Rh₂ZnB (Cmcm) by r2SCAN => formation energy relative to the convex hull 0.0 meV atom⁻¹, cohesive energy 5.12 eV/atom, D(E_F) 0.34 per eV per atom, unrenormalized Sommerfeld coefficient γ_0 3.24 mJ/(mol K²), D_calc 9.90 g/cm³
TiAl3, (111) film, about 11 Å thick, with Ir for the outermost Al by PBEsol+DMFT => Sommerfeld coefficient 7.828 mJ/(mol K²)